DFT results

r2SCAN meta-GGA gives Sc3S (Cmcm, No. 63) an interband ε2 (3 eV) of 8.8 and an interband ε2 (5 eV) of 7.1.
r2SCAN+rVV10 predicts that rock-salt SnSe (Fm-3m) has a sunlight absorbed by an opaque piece of 41 %, a daylight through a 10 nm film of 9 % and a mean interband ε2 from 800 to 2500 nm of 23.
r2SCAN meta-GGA gives La2HgGe2 (P4/mbm, No. 127) an electrons per atom (filled shells, La 5d) of 2.2, a band centre from the Fermi level (filled shells, La 5d) of -2.12 eV, an electrons per atom (filled shells, La 4f) of 0.2, a band centre from the Fermi level (filled shells, La 4f) of -1.48 eV, an electrons per atom (filled shells, Hg 5d) of 9.9 and a band centre from the Fermi level (filled shells, Hg 5d) of -7.30 eV.
r2SCAN meta-GGA gives LT-magnesium nickel hydride a computed least direct gap of 2.01 eV. Experimentally, it has a band gap of 1.68 eV (low-temperature monoclinic, powder, resistivity and reflection).
r2SCAN+U shifted to the HSE06 gap predicts that FeH2P2O7 (iron(II) dihydrogen diphosphate) (C2/c, No. 15) has a refractive index at long wavelengths of 1.63, an electronic permittivity of 2.67, a refractive index at 589 nm of 1.65, a birefringence at long wavelengths of 0.079, a birefringence at 589 nm of 0.082 and a Abbe number of 69.
HSE06 hybrid DFT predicts that Ca2InTaO6 (P21/c) has a lattice thermal conductivity in its best direction at 300 K by the Boltzmann equation in HSE06 of 5.02 W/(m K).
r2SCAN meta-GGA predicts that thomsenolite (NaCaAlF6·H2O) has a hole mass (along b) of 15 m_e and a hole mass (at 12° from the normal to the ab plane) of 17 m_e.
HSE06 hybrid DFT gives V_Mg in MgCdTe2 (I-42d, No. 122) (remark: further charges may be stable) a transition level above valence band (+2/0) of 0.50 eV, a transition level below conduction band (+2/0) of 1.95 eV, a transition level above valence band (0/-2) of 0.94 eV and a transition level below conduction band (0/-2) of 1.51 eV.